Calculated properties

## rhombohedral Nb₃Si(PO₄)₆ (R3)
r2SCAN results
ab-plane hole mass: 27 m_e
mh* (∥ c): 6.4 m_e

## V2C on H-terminated diamond(111)
r2SCAN results
interface energy per unit area: 2.45 J/m2

## orthorhombic CaCuScTe₃ (Cmcm)
r²SCAN+rVV10 shifted to the HSE06 gap results
index of refraction for a-polarized light (589 nm): 3.81
index of refraction for b-polarized light (589 nm): 3.80
refractive index along the c axis at 589 nm: 4.42

## Mg2In2Ga15 (R-3m)
r2SCAN results
bare Drude plasma energy: 5.84 eV
lowest principal unscreened plasma frequency: 5.58 eV
ħω of the lowest plasmon: 13.04 eV
quasi-static Q_LSPR (−ε1/ε2) at 633 nm: 1.2
percentage of solar radiation absorbed by an opaque slab: 17 %
VLT (10 nm film): 10 %

## trigonal V₃WAl₂C₂ (P3m1)
LDA results
calculated bandgap energy: 0.00 eV

## rhombohedral SrCaBiI (R3̄m)
HSE06 results
calculated bandgap energy: 2.46 eV

## monoclinic K₂Tl₃InBr₆ (C2/m)
r²SCAN+rVV10 results
K 3p PDOS per atom integrated over occupied states: 6.0
centre of gravity of the occupied K 3p states with respect to the top of the valence band: -13.17 eV
Tl 6s PDOS per atom integrated over occupied states: 2.0
centre of gravity of the occupied Tl 6s states with respect to the top of the valence band: -4.27 eV
Tl 6p PDOS per atom integrated over occupied states: 0.8
In 5s PDOS per atom integrated over occupied states: 1.9

## triclinic C₁₀H₇Br₂NO₂ (P1̄)
r²SCAN+rVV10 results
E_hull: 273 meV per atom
cohesive energy: 5.03 eV/atom
mass density: 2.19 g cm⁻³